Computed values

Compound	Symmetry	System	Functional	Result
(001)-oriented Sn2ZnO5 surface	Cmcm, No. 63	outermost layer ZnO, subsurface O, from the bulk band edges	DFT-r2SCAN	surface electron affinity 4.25 eV
K2GeAs2	Ibam	(130) surface, ending in K over As and As, from the bulk band edges	DFT-HSE06	surface electron affinity 1.29 eV
CdHgS2	P3m1	(11-20) surface, 6.2 Å film	DFT-r2SCAN	surface electron affinity 4.07 eV
(10-11)-oriented MgCaBaF6 surface	P-31c, No. 163	outermost layer F, subsurface F and Mg, from the bulk band edges	DFT-r2SCAN	surface electron affinity 1.18 eV
(101)-oriented ordered Sr0.2Ca0.8Se surface	C2/m, No. 12	outermost layer SrCa4Se5, subsurface SrCa4Se5, from the bulk band edges	r2SCAN+rVV10	surface electron affinity 2.43 eV
(100)-oriented SnScCuSeS2 surface	Cmcm, No. 63	outermost layer SnScCuSeS2, subsurface SnScCuSeS2, from the bulk band edges	DFT-HSE06	surface electron affinity 3.99 eV
(110)-oriented CuAg2AsS4 surface	I-4, No. 82	outermost layer half a layer of AgCu, subsurface S, from the bulk band edges	DFT-r2SCAN	surface electron affinity 4.95 eV
Sb2Se3	-	sheet	WC	electron affinity 4.44 eV